Simulation summary

Crystal	Space group	System	Functional	Result
Y2MgPd4Ga3	P-4m2	-	r²SCAN	volume 18.6 Å³ per atom
YBS3O12	C2/c, no. 15	-	r²SCAN	formation energy -1.99 eV per atom
TlZrTaO6	P42nm	-	r²SCAN	calculated least direct gap with spin-orbit coupling 2.28 eV
Na5YO4	Pbca, no. 61	-	HSE	net magnetic moment 0.00 μB per atom
Pt2AuZn3	P4/mmm, no. 123	-	HSE	lowest optical phonon at the zone centre (negative if imaginary) 43.30 cm⁻¹
BaMgSnBi	I4/mmm, no. 139	-	r2SCAN+rVV10	ratio of the second-greatest to the greatest of the three principal plasma energies 1; share of sunlight that a flat surface absorbs 56 %; transmittance of daylight through a film 10 nm thick 48 %; plasmonic quality −ε1/ε2 at 1550 nm 1.50; reflectance at 1550 nm 68 %; contrast of the reflectance between polarisations at 1550 nm 54 points
Pd6Cu5Ga	Cmmm, no. 65	-	r²SCAN	elastic constant (C11) 285 GPa; elastic constant (C12) 82.0 GPa; elastic constant (C13) 157 GPa; elastic constant (C22) 283 GPa; elastic constant (C23) 157 GPa; elastic constant (C33) 208 GPa
Si2C3	Imma, no. 74	constrained to the Ge2C3 lattice	optB88-vdW	density of states within about 0.2 eV of the Fermi level 0.278 states/eV per atom
CoAlF6	P-1	-	r2SCAN+U	mean electron effective mass 47.00 electron masses
Ba2RhPt3Ga4	P-4m2, no. 115	-	r²SCAN	reflectance (450 nm) 49 %; reflectance (550 nm) 56 %; reflectance (633 nm) 61 %; reflectance (650 nm) 62 %
BaNiSi2	R-3m	-	r²SCAN	mean Bader basin volume (Ba) 27.3 Å³; mean Bader basin volume (Ni) 16.2 Å³; mean Bader basin volume (Si) 19.4 Å³
C8H6O6Pb	P-1	-	r2SCAN+rVV10	elastic constant (C45) -1.7 GPa; elastic constant (C46) 3.6 GPa; elastic constant (C56) -0.9 GPa